Calculated properties

LiTbCr2O8 (P-4n2) | r²SCAN | cell volume V (Z = 2) 349.7 Å³ | volume per atom 14.57 Å³
Hf4AuGeN2 (P-6m2, no. 187) | MACE-MPA-0 (machine-learned potential) | cell volume V 124.6 Å³ | number of formula units Z 1
RbBa2SbO (P4/mmm, no. 123) | r2SCAN+rVV10 | cell volume V (5 atoms) 157.2 Å³ | volume per atom 31.45 Å³
Ca24Sn4O31S (P4mm, no. 99) | r2SCANh | cell volume V 873.0 Å³ | number of formula units Z 1
Ba2MoN2 (I-4) | r²SCAN | cell volume V (40 atoms) 1382 Å³
SrScSb (P4/nmm, no. 129) | r2SCAN+rVV10 | cell volume V (Z = 2) 179.0 Å³ | volume per atom 29.83 Å³
HfAu2Mg (P4/mmm, no. 123) | r2SCAN-L | cell volume V (Z = 1) 74.40 Å³
orthorhombic LaYO3 | r2SCANh | cell volume V (Z = 4) 304.0 Å³ | volume per atom 15.20 Å³
Pt4CoAl5 (P4/mmm) | GGA-PBEsol | cell volume V (10 atoms) 137.3 Å³ | volume per atom 13.73 Å³
SrZrO3 (Pnma) | r2SCAN+D3 | cell volume V (Z = 4) 275.4 Å³ | volume per atom 13.77 Å³
CsHgSb (P63/mmc) | PET-MAD-S 1.6+D3(BJ) (machine-learned potential) | cell volume V 238.2 Å³ | number of formula units Z 2 | volume per atom 39.71 Å³
BiSb3Se2Te4 (R3m, no. 160) | DFT-LDA | cell volume V (hexagonal axes, Z = 3) 897.4 Å³ | volume per atom 29.91 Å³
Ba3Fe2O8 (R-3m, no. 166) | r²SCAN | cell volume V (hexagonal axes, 39 atoms) 606.8 Å³
V2Ru3Zn (P4/mmm, no. 123) | PET-MAD-S 1.6 (machine-learned potential) | cell volume V (6 atoms) 80.77 Å³
TiPd3Au2 (Cmmm, no. 65) | SevenNet-l3i5 (machine-learned potential) | cell volume V 194.3 Å³ | number of atoms in the cell 12
Cr2VF6 (P2_1/c, no. 14) | r²SCAN | cell volume V (18 atoms) 227.0 Å³
AuNb2Te4 (C2/m, no. 12) | r2SCAN+rVV10 | cell volume V 346.9 Å³ | number of formula units Z 2
MoPd7 (P-6m2) | r²SCAN | cell volume V (Z = 1) 119.0 Å³
Rb2KSnF8 (P2/m, no. 10) | r²SCAN | cell volume V 233.2 Å³ | number of atoms in the cell 12
HfPdGa (P-62m) | AM05 | cell volume V 149.9 Å³ | number of atoms in the cell 9
Ti6W5Ru (Immm, no. 71) | GGA-PBEsol | cell volume V 366.3 Å³ | number of formula units Z 2
Li3Bi5(PO4)6 (P1, no. 1) | r2SCAN+rVV10 | cell volume V (38 atoms) 499.3 Å³ | volume per atom 13.14 Å³
KNpSnBr6 (P-31c, no. 163) | r2SCAN+rVV10 | cell volume V (Z = 2) 670.9 Å³
Ga2Se5 (I4/m, no. 87) | r2SCAN+rVV10 | cell volume V (Z = 2) 340.8 Å³ | volume per atom 24.34 Å³
Au2Sn2O3 (I213) | r2SCAN+rVV10 | cell volume V (Z = 4) 554.7 Å³
wurtzite AlN (P63mc) | GGA-PBEsol | cell volume V (Z = 2) 41.81 Å³
SnV4O12 (C2, no. 5) | r2SCAN+rVV10 | cell volume V 489.9 Å³ | number of atoms in the cell 34
AsGa3N4 (R3m, no. 160) | r2SCAN+D3(BJ)-ATM | cell volume V (hexagonal axes) 297.6 Å³ | number of atoms in the cell 24 | volume per atom 12.40 Å³
Zn4SeS3 (P-43m, no. 215) | PBE+D3 | cell volume V (8 atoms) 161.8 Å³
K2FeO4 (Pnma, no. 62) | r2SCAN+U | cell volume V (Z = 4) 454.4 Å³
HfTiZrNi4Si4 (Imm2, no. 44) | HSE | cell volume V (22 atoms) 297.4 Å³
La3Cu2In3 (Cmcm, no. 63) | r2SCAN+rVV10 | cell volume V 821.4 Å³ | number of atoms in the cell 32